Simulation summary

non-crystalline Hf23.9Ta5.8Ge2.6O67.6 | r2SCAN+rVV10 (remark: a learned potential made the glass) | mean Born charge (Ge): 3.82 e | mean Born charge (Hf): 5.06 e | mean Born charge (O): -2.42 e | mean Born charge (Ta): 5.58 e
InI2Br (P1, No. 1) | r2SCAN+rVV10 | electron mass within layers: 1.0 m_e | electron density of states mass: 2.5 m_e | effective density of conduction states at 300 K: 9.8e+19 per cm³ | distance to the next conduction band: 0.37 eV | hole mass: 1.4 m_e | hole mass within layers: 0.97 m_e
InAl4As3Sb2 (Imm2), (100) surface, 8.4 Å film | PBEsol+D3 | computed band gap: 0.75 eV
Ca3Ni3Zn8 (Immm) | r²SCAN | width of hyperbolic range: 0.00 eV | mean interband ε2 from 800 to 2500 nm: 42
SrCaPd2Cd4Si2 (C2, No. 5) | PET-OMAD-S (machine-learned potential) | energy of formation: -0.40 eV per atom
α-tellurium(IV) oxide (P4_12_12, No. 92), +3% (001) biaxial strain | r²SCAN | median energy of the optical transitions: 6.378 eV | energy relative to the unstrained cell: 6.111 meV/atom | mean in-plane stress, positive in tension: 2.328 GPa
PbAt2, sheet | HSE | computed smallest direct gap: 3.092 eV
Cd3Zn2Se5 (Cm) | r2SCAN+D3(BJ)-ATM | volume: 25.9 Å³ per atom
Co(BF4)F (C2/c, No. 15) | r2SCAN+U | mean phonon frequency (Co): 207 cm-1 | mean phonon frequency (B): 902 cm-1 | mean phonon frequency (F): 347 cm-1
CaMgPtIn (Amm2) | r²SCAN | resistivity times mean free path along worst axis: 30.5 ×10⁻¹⁶ Ω m²
Ga2Te2ICl (Cm) | r2SCAN+rVV10 | electrons per atom (filled shells, Ga 4s): 1.1 | band centre from the valence band top (filled shells, Ga 4s): -6.81 eV | electrons per atom (filled shells, Ga 4p): 1.8 | electrons per atom (filled shells, Te 5s): 1.7 | band centre from the valence band top (filled shells, Te 5s): -10.51 eV | electrons per atom (filled shells, Te 5p): 4.1
Cu2O (red copper oxide) (Cmcm, No. 63) | r²SCAN | energy above hull: 120 meV/atom | cohesive energy: 3.94 eV/atom | density: 6.06 g/cm³ [experimental value: Cu2O (Pn-3m): cohesive energy = 1094.4 kJ/mol (298 K), density = 6.14 g/cm³ (298 K)]
alpha′-P4Se3 (Pnma), (111) surface | r2SCAN+rVV10 | surface energy: 0.16 J/m²
C2H6ON2(010) (P2_1/c, No. 14) | r2SCAN+rVV10 | surface energy: 0.18 J/m²
Mg4NiZn (I4/mcm, No. 140) | r²SCAN | mean Bader charge (Mg): 1.30 e | mean Bader charge (Ni): -3.21 e | mean Bader charge (Zn): -2.00 e
CdAg3 (P6_3/mmc, No. 194) | RPA@r2SCAN | energy of formation: -0.07 eV per atom
Hf2Ge (I4/mcm, No. 140) | r²SCAN | volume: 19.1 Å³ per atom
HgSiPH (P3m1) | r2SCAN+rVV10 | distance to the next valence band: 1.74 eV
Hg5Te4Se (R3m, No. 160) | r2SCAN + SOC (remark: The undoped crystal's own electrons and holes change the coefficient by 10 μV/K or more up to 10¹⁹ per cm³ at 300 K, up to 10²⁰ at 600 K and up to 10²⁰ at 900 K, and the second set's often at heavier doping and lower temperature too. Those values, of which some even have their sign reversed, hang on the overlap, and on giving electrons and holes the same relaxation time. r2SCAN can close a real gap. HSE06 gives these bands no gap) | undoped conductivity over relaxation time (a, 300 K): 1.1 ×10¹⁸ per Ω m s | undoped conductivity over relaxation time (a, 600 K): 2.7 ×10¹⁸ per Ω m s | undoped conductivity over relaxation time (a, 900 K): 4.8 ×10¹⁸ per Ω m s
V5Al2C3 (R-3m, No. 166) | r²SCAN | highest phonon frequency: 745 cm-1 | mean phonon frequency: 395 cm-1 | Debye temperature of the mean phonon frequency: 757 K | widest phonon gap: 214 cm-1 | zero point energy: 73.4 meV/atom | isochoric specific heat at 298 K: 0.532 J/(g K)
C28H24Cd2N6O12 (P-1, No. 2) | r2SCAN+rVV10 | electron mass (at 19° from the normal to the ac plane): 4.5 m_e | electron mass (at 6° from a): 14 m_e
Ti(TeO3)2 (P2_1/c, No. 14), for T = 300 K | r²SCAN | lattice thermal conductivity: 1.5 W/(m K) | isotopically pure lattice thermal conductivity: 1.5 W/(m K) | lattice thermal conductivity in 100 nm grains: 1.3 W/(m K) | lattice thermal diffusivity: 0.73 mm²/s | isochoric heat capacity: 2.07 MJ/(m³ K) | heat capacity weighted anharmonic linewidth percent of frequency: 4.8
L12 TiPt3 (Pm-3m), dilute Y solute | r²SCAN (remark: it replaces Ti; with a chemical potential of -3.2 eV for the replaced atom) | heat of solution from its element: -3.88 eV
Nb3InSn (P2_1/m, No. 11) | r²SCAN | colour CIELAB (L*): 77 | colour CIELAB (a*): 0.00 | colour CIELAB (b*): 2 | colour CIELAB (C*): 2
Pd3Pt3Au2 (C2/m, No. 12) | r²SCAN | electrons per atom (filled shells, Pd 4d): 9.3 | band centre from the Fermi level (filled shells, Pd 4d): -2.41 eV | electrons per atom (filled shells, Pt 5d): 9.0 | band centre from the Fermi level (filled shells, Pt 5d): -2.93 eV | electrons per atom (filled shells, Au 5d): 9.7 | band centre from the Fermi level (filled shells, Au 5d): -4.17 eV
Mn3AlB4 (Pmmm, No. 47) | r²SCAN | rms displacement along one axis at 298 K (Mn): 0.058 Å | rms displacement along one axis at 298 K (Al): 0.067 Å | rms displacement along one axis at 298 K (B): 0.063 Å
Zr6Co2In (Immm, No. 71) | r²SCAN | states at the Fermi level: 0.85 per eV per atom
ZrC (P6/mmm) | GGA-PBEsol (remark: without LO-TO splitting) | top optical phonon: 654 cm⁻¹
HfAgB (Cmcm) | r²SCAN | states at the Fermi level per eV per atom of its element (Hf 5d): 0.52 | states at the Fermi level per eV per atom of its element (Ag 4d): 0.043 | states at the Fermi level per eV per atom of its element (B 2p): 0.073
IrRh (Pmmn, No. 59), neutral Ir vacancy (VIr), 32-atom supercell | HSE | density of states within about 0.4 eV of the Fermi level: 0.830 states/eV per atom
YNiCuSi2 (I-4m2, No. 119) | r²SCAN | energy of the cheapest swap of two unlike atoms: -0.13 eV
wurtzite-kesterite CZSiS | r²SCAN | energy of formation: -0.68 eV per atom